Computed values

With r2SCAN meta-GGA, we obtain for orthorhombic Ta3AlB4 [#47] a cell volume V of 86.64 Å³ and a number of formula units Z of 1. With DFT (PBEsol), we obtain for monoclinic CsK3Au2Bi2 [#6] a unit-cell volume (8 atoms) of 291.3 Å³. With r2SCAN meta-GGA, we obtain for orthorhombic MgIr3B4 [#63] a unit-cell volume of 343.7 Å³ and a number of formula units Z of 4. With r²SCAN+rVV10, we obtain for tetragonal MgRu2Te5 [#140] a unit cell volume of 784.0 Å³ and a number of atoms in the cell of 32. With rVV10, we obtain for Re2SSe2Te [P3m1] a volume of the conventional unit cell of 129.1 Å³ and a number of atoms in the cell of 6. Calculations on tetragonal SrAuP [#119] with r2SCAN meta-GGA yield a volume of the conventional unit cell of 279.6 Å³ and a number of atoms in the cell of 12. Calculations on triclinic Lu17Al6WO36 [#1] with PBE0 yield a cell volume (Z = 1) of 741.6 Å³. With r2SCAN meta-GGA, we obtain for orthorhombic BaPb2Hf2S7 [#36] a unit cell volume (Z = 4) of 1224 Å³. Calculations on monoclinic Ca2AsPO7 [#8] with r2SCAN meta-GGA yield a unit cell volume of 300.7 Å³, a number of formula units Z of 2 and a volume per atom of 13.67 Å³. With r2SCAN meta-GGA, we obtain for NiCo2FeSe4 [I-4] a volume of the unit cell of 331.0 Å³, a number of atoms in the cell of 16 and a volume per atom of 20.69 Å³. Calculations on Ti7Mn8Ga [Pm-3m] with r2SCAN meta-GGA yield a volume of the conventional unit cell of 224.2 Å³ and a number of formula units Z of 1. With r2SCAN meta-GGA, we obtain for tetragonal CaPbZr2O6 [#123] a unit-cell volume of 141.3 Å³ and a number of formula units Z of 1. With r²SCAN+rVV10, we obtain for C40 TaSi2 [#181] a conventional cell volume of 129.1 Å³ and a number of atoms in the cell of 9. Calculations on monoclinic Sr2Ag4Ga2SnSi [#5] with optPBE-vdW yield a unit-cell volume of 465.6 Å³ and a number of formula units Z of 2. Calculations on tetragonal Ag2HgSiTe4 [#121] with DFT-LDA yield a volume of the unit cell (16 atoms) of 474.5 Å³ and a volume per atom of 29.66 Å³. With DFT-LDA, we obtain for monoclinic HfWN [#8] a unit cell volume (18 atoms) of 234.4 Å³ and a volume per atom of 13.02 Å³.